Q: What does r2SCAN give for ErNiSi3 (Cmmm)?
A: The absorptive part of the interband relative permittivity at 0.5 eV is 34, the absorptive part of the interband relative permittivity at 0.75 eV is 24, the absorptive part of the interband relative permittivity at 1 eV is 16, the absorptive part of the interband relative permittivity at 1.25 eV is 19, the absorptive part of the interband relative permittivity at 1.5 eV is 18 and the absorptive part of the interband relative permittivity at 2 eV is 20.

Task: estimate the r2SCAN result for LaAu11Zn (C2/m).
Answer: absorptive part of the interband relative permittivity at 3 eV 9.2 and absorptive part of the interband relative permittivity at 5 eV 5.7

Q: What does r2SCAN give for RhZnIn2 (P6_3/mmc)?
A: The absorptive part of the interband relative permittivity at 3 eV is 13 and the absorptive part of the interband relative permittivity at 5 eV is 11.

Q: What does r²SCAN+rVV10 give for Fr3Sb (P6_3/mmc)?
A: The absorptive part of the interband relative permittivity at 3 eV is 7.1 and the absorptive part of the interband relative permittivity at 5 eV is 2.9.